Simulation summary

Compound  Space group  Case  experiment  Theory  Remark  Result
Rb4Ge(P2S6)2  C2/c  on the r2SCAN+rVV10 structure  Rb4Ge(P2S6)2 (monoclinic): band gap = 3.0 eV  r2SCAN+rVV10 with independent particles and HSE06's gap, where absorption reaches 1 per μm  -  calculated optical band gap 3.32 eV
La$_{2}$SnS$_{5}$ (lanthanum tin sulfide)  Pbam, #55  native sulfur interstitial, at the chemical potential limit most favorable to the defect  -  r2SCAN with HSE06 band edges  further charges may be stable  defect formation energy with E$_{F}$ halfway between the VBM and CBM 2.07 eV
intermetallic Mg$_{4}$Pt$_{5}$Cu(110) surface  P4/mmm, #123  d$_{slab}$ = 8.3 Å  -  HSE  -  E$_{vac}$ − E$_{F}$ 4.17 eV
NbMn8Ni3  P3m1  -  -  GGA-PBEsol  -  net magnetic moment μ 0.07 μB/atom
Li$_{4}$HP$_{5}$O$_{15}$  P-1, #2  -  -  r²SCAN  -  24 component of the elastic stiffness tensor in Voigt notation 3.2 GPa; 25 component of the elastic stiffness tensor in Voigt notation 6.5 GPa; 26 component of the elastic stiffness tensor in Voigt notation 1.0 GPa; 34 component of the elastic stiffness tensor in Voigt notation 38.8 GPa; 35 component of the elastic stiffness tensor in Voigt notation 0.5 GPa; 36 component of the elastic stiffness tensor in Voigt notation 9.3 GPa
R-3m Bi(01-12)/R-3m LiRhO$_{2}$(10-14) junction  -  -  -  r2SCAN+rVV10  -  d$_{min}$ (film–substrate) 2.55 Å; interface dipole potential -0.09 eV
arsenic monoselenide (AsSe)  P-3m1, #164  -  -  r2SCAN+rVV10  -  absorption cross section per unit volume of a small sphere in water from 400 to 700 nm 6.0 μm²/μm³; absorption cross section per unit volume of a small sphere in water from 700 to 1350 nm 1.6 μm²/μm³
cesium tetrabromoaluminate (CsAlBr$_{4}$)  Pnma, #62  n-type carriers  -  HSE06 + spin-orbit coupling  -  thermoelectric power (TEP) at 900 K with doping of 1e+18 per cubic centimetre -513 uV/K; thermoelectric power (TEP) at 900 K with doping of 1e+19 per cubic centimetre -317 uV/K; thermoelectric power (TEP) at 900 K with doping of 1e+20 per cubic centimetre -142 uV/K
2H-tungsten diselenide  P6$_{3}$/mmc, #194  -  static permittivity = 9 (along c)  r2SCAN and r2SCAN+rVV10  -  low-frequency dielectric constant 11.9
Y$_{5}$ScN$_{6}$ (yttrium scandium nitride)  C2/m, #12  scandium vacancy, at the chemical potential limit most favorable to the defect  -  r2SCAN with HSE06 band edges  -  ΔE$_{f}$(q = +3) with the Fermi energy at the VBM 4.59 eV; ΔE$_{f}$(q = -2) with the Fermi energy at the VBM 7.01 eV; ΔE$_{f}$(q = -3) with the Fermi energy at the VBM 7.04 eV
Li$_{4}$GdBiO$_{6}$ (lithium gadolinium bismuth oxide)  C2, #5  -  -  r²SCAN  -  effective density of states in the valence band at room temperature 2.2e+20 cm^-3; valence-band separation E$_{v1}$ − E$_{v2}$ within the VBM spin channel 0.08 eV; separation of the valence-band edges of the two spin channels 0.16 eV
CuGeSbO5  C2/c  -  -  r²SCAN  -  11 component of the elastic stiffness tensor in Voigt notation 190 GPa; 12 component of the elastic stiffness tensor in Voigt notation 107 GPa; 13 component of the elastic stiffness tensor in Voigt notation 85.5 GPa; 22 component of the elastic stiffness tensor in Voigt notation 211 GPa; 23 component of the elastic stiffness tensor in Voigt notation 79.0 GPa; 33 component of the elastic stiffness tensor in Voigt notation 228 GPa